Computed values

With GGA-PBEsol, we obtain for MgScCu2Ga2 (P-3m1) a volume of the conventional unit cell of 94.21 Å³ and a number of atoms in the cell of 6.
With GGA-PBEsol, we obtain for HfTiSi2 (Pmc21) a unit cell volume (8 atoms) of 125.6 Å³.